DFT results

- Cu3Fe2AlO6 (C2/m): r2SCAN cell volume V (24 atoms) 260.2 Å³
- CsV2Sb2 (C2/m): r2SCAN cell volume V (30 atoms) 1102 Å³
- C15 LaNi2 (Fd-3m): AM05 cell volume V (24 atoms) 377.7 Å³, volume per atom 15.74 Å³
- Ru2VGe (Fm-3m): PBE cell volume V 218.9 Å³, number of atoms in the cell 16, volume per atom 13.68 Å³
- NaMnO2 (I4_1/amd): HSE06 cell volume V (Z = 8) 339.8 Å³
- SnBi4S7 (P-3m1): r²SCAN+rVV10 cell volume V 309.8 Å³, number of atoms in the cell 12
- Al3As3Si3Se2S (P31m): r²SCAN+D3(BJ) cell volume V (Z = 1) 281.3 Å³, volume per atom 23.44 Å³
- Pb6SnSe7 (R-3m): HSE06 cell volume V (hexagonal axes, 42 atoms) 1221 Å³
- KTl2AsO4 (I-42m): SevenNet-l3i5 (machine-learned potential) cell volume V (16 atoms) 330.0 Å³
- Au: EAM (force field) cell volume V 71.63 Å³, number of atoms in the cell 4
- AlLaSn (P6_3/mmc): r2SCAN cell volume V (Z = 2) 161.3 Å³
- FeB (Pnma): MACE-MPA-0 (machine-learned potential) cell volume V (Z = 4) 62.46 Å³, volume per atom 7.807 Å³
- 4H-SnS2: r²SCAN+D3(BJ) cell volume V (6 atoms) 137.4 Å³, volume per atom 22.90 Å³
- ZrCuSi2 (P4/nmm): PBE cell volume V 125.0 Å³, number of atoms in the cell 8
- Sr2AgGa (P4/mmm): MACE-MPA-0 (machine-learned potential) cell volume V 121.9 Å³, number of atoms in the cell 4
- NbVS3 (P-1): r²SCAN+rVV10 cell volume V 692.4 Å³, number of atoms in the cell 40